Calculated properties

We ran hybrid DFT (HSE06) on tetragonal Al₂AsP (0 0 1) (I4̄2d) (terminated by a half layer of Al, with AsP beneath, from the bulk band edges) and found that its surface electron affinity is 3.70 eV.

We ran DFT (r2SCAN) on the (110) surface of NaCaP (F-43m) (19.0 Å film) and found that its surface electron affinity is 2.19 eV.

We ran DFT-PBEsol on the C_N× defect in a sheet of NiCuC₄N₄ (20-atom supercell) and found that its electron affinity is 5.92 eV.

When tetragonal Li₂RaSiS₄ (1 0 0) (I4̄2m) (d_slab = 9.9 Å) is calculated with hybrid DFT (HSE06), the surface electron affinity is 2.91 eV.

When the (1-10) surface of Sr2Ni(SeO3)3 (P-1) (ending in O over SeO, from the bulk band edges) is calculated with r²SCAN+U, the surface electron affinity is 2.60 eV.

When monoclinic C₈H₄₀N₄O₁₆P₄ (0 0 1) (P2₁/c) (terminated by H (out of HO), with H, C (out of CH₂O), 2 H, H (out of HN), a half layer of C, N (out of HN), 2 H, H₂O (out of CH₂O), O, O (out of HO) and O beneath, from the bulk band edges) is calculated with hybrid DFT (HSE06), the surface electron affinity is -1.23 eV.

When triclinic Cu₃Nb₂O₈ (0 0 1) (P1̄) (terminated by a half layer of Cu, with O beneath, from the bulk band edges) is calculated with DFT (r2SCAN), the surface electron affinity is 6.00 eV.

We ran DFT (LDA) on a two-dimensional structure of trigonal Ga₂TeS (P3̄m1) (1L) (remark: doubtful) and found that its surface electron affinity is 4.22 eV.

We ran DFT (r2SCAN) on tetragonal ZnBeGe₂N₄ (1 0 1) (I4̄) (terminated by a half layer of Zn, with N beneath, from the bulk band edges) and found that its surface electron affinity is 3.22 eV.

We ran hybrid DFT (HSE06) on monoclinic SrP₃ (2 0 3̄) (C2/m) (SrP₅-terminated, with SrP beneath, from the bulk band edges) and found that its surface electron affinity is 3.26 eV.

We ran DFT (r2SCAN) on triclinic IrP₃O₉ (0 1 1̄) (P1̄) (O-terminated, with P beneath, from the bulk band edges) and found that its surface electron affinity is 4.82 eV.

When cubic Y₃Au₃Sb₄ (2 1 1) (I4̄3d) (Sb-terminated, with Y beneath, from the bulk band edges) is calculated with DFT (r2SCAN), the surface electron affinity is 3.71 eV.

We ran hybrid DFT (HSE06) on thortveitite-type Ca₂As₂O₇ (0 1 0) (Ca-terminated, with 2 O beneath, from the bulk band edges) and found that its surface electron affinity is 1.41 eV.

When beta-Zn₂V₂O₇ (0 1 0) (C2/m) (Zn-terminated, with 2 O beneath, from the bulk band edges) is calculated with hybrid DFT (HSE06), the surface electron affinity is 4.69 eV.

When orthorhombic NdP₃O₉ (1 1 0) (C222₁) (NdO-terminated, with 2 O beneath, from the bulk band edges) is calculated with DFT (r2SCAN) (remark: 4f levels left out), the surface electron affinity is 0.63 eV.

We ran DFT (r2SCAN) on rhombohedral GaAlP₂ (112̄0) (R3m) (GaAlP₂-terminated, with GaAlP₂ beneath, from the bulk band edges) and found that its surface electron affinity is 3.85 eV.

When a two-dimensional structure of HfSn₂S₆ is calculated with DFT (r2SCAN), the electron affinity is 5.56 eV.

When the (110) surface of In3P2Sb (Cmc21) (4.2 Å film) is calculated with DFT-PBEsol, the surface electron affinity is 3.55 eV.

When trigonal YMgCuP₂ (101̄2) (P3m1) (P-terminated, with Mg beneath, from the bulk band edges) is calculated with hybrid DFT (HSE06), the surface electron affinity is 3.21 eV.

When rhombohedral SrMn(SO₄)₂ (101̄1) (R3̄) (O-terminated, with a half layer of Mn and O beneath, from the bulk band edges) is calculated with hybrid DFT (HSE06), the surface electron affinity is 1.66 eV.

When hexagonal LiBeSb (112̄0) (P6₃mc) (LiBeSb-terminated, with LiBeSb beneath, from the bulk band edges) is calculated with DFT (r2SCAN), the surface electron affinity is 2.72 eV.

We ran hybrid DFT (HSE06) on tetragonal In₄GeSb₂Te (1 1 0) (I4̄2m) (terminated by a half layer of Sb, with In beneath, from the bulk band edges) and found that its surface electron affinity is 4.90 eV.

We ran DFT (r2SCAN) on orthorhombic Ba₃Sc(CO₃)F₇ (2 2 1) (Cmcm) (F-terminated, with O beneath, from the bulk band edges) and found that its surface electron affinity is 1.30 eV.

We ran hybrid DFT (HSE06) on cubic CoSbS (1 1 0) (P2₁3) (terminated by a half layer of S, with Co beneath, from the bulk band edges) and found that its surface electron affinity is 4.09 eV.

When monoclinic MgP₂O₆ (0 1 0) (C2/c) (terminated by 2 O, with Mg beneath, from the bulk band edges) is calculated with hybrid DFT (HSE06), the surface electron affinity is 2.97 eV.

When rhombohedral Li₈TaNb₇O₂₄ (101̄0) (R3) (terminated by 4 O, with Li₄TaNb₃O₄ beneath, from the bulk band edges) is calculated with DFT (r2SCAN), the surface electron affinity is 3.71 eV.

We ran DFT (r2SCAN) on PbFCl-type NdOCl (1 0 3) (Cl-terminated, with NdO beneath, from the bulk band edges) (remark: 4f levels left out) and found that its surface electron affinity is 1.40 eV.

We ran hybrid DFT (HSE06) on orthorhombic La₂NiO₃F₂ (1 1 0) (Cccm) (F-terminated, with Ni beneath, from the bulk band edges) and found that its surface electron affinity is 1.36 eV.

When the (11-20) surface of LaAlH6 (R-3m) (ending in 2 H over LaAlH2, from the bulk band edges) is calculated with DFT (r2SCAN), the surface electron affinity is 3.07 eV.

When tetragonal Ba₂CaWO₆ (1 1 0) (I4/m) (O-terminated, with 2 Ba beneath, from the bulk band edges) is calculated with hybrid DFT (HSE06), the surface electron affinity is 0.81 eV.

We ran HSEsol on a two-dimensional structure of trigonal Zr₃SSe₅ (P31m) (2-layer-thick film) (remark: doubtful) and found that its surface electron affinity is 5.16 eV.

When trigonal CaAl₁₂Si₄O₂₇ (112̄2) (P3̄) (terminated by O (out of 3 O), with a half layer of O, 2 O (out of 3 O) and O beneath, from the bulk band edges) is calculated with hybrid DFT (HSE06), the surface electron affinity is 1.43 eV.